With HSE06 + SOC, we obtain for Sr₂Zn₂O₂TeSe (space group P3m1) a Seebeck coefficient S (undoped, DOS scattering, 900 K) of -586 μV/K.
With r2SCAN + SOC, we obtain for WTe₂ (space group R3m) (remark: The undoped crystal's own electrons and holes change the coefficient by 10 μV/K or more up to 10¹⁹ per cm³ at 900 K, and the second set's often at heavier doping and lower temperature too. Those values hang on the gap, and on giving electrons and holes the same relaxation time. r2SCAN usually makes a gap too narrow. HSE06 gives these bands a gap of 0.96 eV) a Seebeck coefficient S (undoped, DOS scattering, 600 K) of 130 μV/K and a Seebeck coefficient S (undoped, DOS scattering, 900 K) of 98 μV/K.
With r2SCAN + SOC, we obtain for CuAlTeSe (space group Cc) a Seebeck coefficient S (undoped, DOS scattering, 900 K) of -812 μV/K.
Calculations on Mg2AuGaSe4 (space group I-42m) with r2SCAN + SOC (remark: The undoped crystal's own electrons and holes change the coefficient by 10 μV/K or more up to 10¹⁸ per cm³ at 900 K, and the second set's often at heavier doping and lower temperature too. Those values hang on the gap, and on giving electrons and holes the same relaxation time. r2SCAN usually makes a gap too narrow. HSE06 gives these bands a gap of 1.85 eV) yield a Seebeck coefficient S (undoped, DOS scattering, 900 K) of -649 μV/K.
Calculations on Ba₂SrIn₂As₄ (space group C2/m) with r2SCAN + SOC (remark: The undoped crystal's own electrons and holes change the coefficient by 10 μV/K or more up to 10¹⁸ per cm³ at 600 K and up to 10¹⁹ at 900 K, and the second set's often at heavier doping and lower temperature too. Those values, of which some even have their sign reversed, hang on the gap, and on giving electrons and holes the same relaxation time. r2SCAN usually makes a gap too narrow. HSE06 gives these bands a gap of 0.73 eV) yield a Seebeck coefficient S (undoped, DOS scattering, 300 K) of -656 μV/K, a Seebeck coefficient S (undoped, DOS scattering, 600 K) of -300 μV/K and a Seebeck coefficient S (undoped, DOS scattering, 900 K) of -213 μV/K.
Calculations on Rb₂Au₃Tl (space group Pmma) with r2SCAN + SOC (remark: The undoped crystal's own electrons and holes change the coefficient by 10 μV/K or more up to 10²⁰ per cm³ at 300 K, up to 10²⁰ at 600 K and up to 10²¹ at 900 K, and the second set's often at heavier doping and lower temperature too. Those values, of which some even have their sign reversed, hang on the overlap, and on giving electrons and holes the same relaxation time. r2SCAN can close a real gap. HSE06 gives these bands no gap) yield a Seebeck coefficient S (undoped, DOS scattering, 300 K) of -1 μV/K, a Seebeck coefficient S (undoped, DOS scattering, 600 K) of -9 μV/K and a Seebeck coefficient S (undoped, DOS scattering, 900 K) of -10 μV/K.
Calculations on Cu₄HfTe₄ (space group I4̄2m) with HSE06 + SOC yield a Seebeck coefficient S (undoped, DOS scattering, 900 K) of 56 μV/K.
Calculations on SrCaZnAs₂ (space group Cmc2₁) with r2SCAN + SOC (remark: The undoped crystal's own electrons and holes change the coefficient by 10 μV/K or more up to 10¹⁸ per cm³ at 900 K, and the second set's often at heavier doping and lower temperature too. Those values hang on the gap, and on giving electrons and holes the same relaxation time. r2SCAN usually makes a gap too narrow. HSE06 gives these bands a gap of 1.24 eV) yield a Seebeck coefficient S (undoped, DOS scattering, 600 K) of -350 μV/K and a Seebeck coefficient S (undoped, DOS scattering, 900 K) of -303 μV/K.
With r2SCAN + SOC, we obtain for Ba₄SbPO (space group I4mm) (remark: The undoped crystal's own electrons and holes change the coefficient by 10 μV/K or more up to 10¹⁸ per cm³ at 900 K, and the second set's often at heavier doping and lower temperature too. Those values hang on the gap, and on giving electrons and holes the same relaxation time. r2SCAN usually makes a gap too narrow. HSE06 gives these bands a gap of 1.07 eV) a Seebeck coefficient S (undoped, DOS scattering, 600 K) of -328 μV/K and a Seebeck coefficient S (undoped, DOS scattering, 900 K) of -287 μV/K.
Calculations on η-Ta2N3 (space group Pnma) with HSE06 + SOC yield a Seebeck coefficient S (undoped, DOS scattering, 300 K) of 11 μV/K, a Seebeck coefficient S (undoped, DOS scattering, 600 K) of 19 μV/K and a Seebeck coefficient S (undoped, DOS scattering, 900 K) of 28 μV/K.
Calculations on Cd₃ZnO₄ (space group Cmmm) with r2SCAN + SOC (remark: The undoped crystal's own electrons and holes change the coefficient by 10 μV/K or more up to 10¹⁹ per cm³ at 300 K, up to 10²⁰ at 600 K and up to 10²⁰ at 900 K, and the second set's often at heavier doping and lower temperature too. Those values, of which some even have their sign reversed, hang on the gap, and on giving electrons and holes the same relaxation time. r2SCAN usually makes a gap too narrow. HSE06 gives these bands a gap of 0.92 eV) yield a Seebeck coefficient S (undoped, DOS scattering, 300 K) of -192 μV/K, a Seebeck coefficient S (undoped, DOS scattering, 600 K) of -122 μV/K and a Seebeck coefficient S (undoped, DOS scattering, 900 K) of -98 μV/K.
Calculations on HfS₃ (space group Cmcm) with r2SCAN + SOC (remark: The undoped crystal's own electrons and holes change the coefficient by 10 μV/K or more up to 10¹⁸ per cm³ at 900 K, and the second set's often at heavier doping and lower temperature too. Those values hang on the gap, and on giving electrons and holes the same relaxation time. r2SCAN usually makes a gap too narrow. HSE06 gives these bands a gap of 1.79 eV) yield a Seebeck coefficient S (undoped, DOS scattering, 600 K) of -740 μV/K and a Seebeck coefficient S (undoped, DOS scattering, 900 K) of -579 μV/K.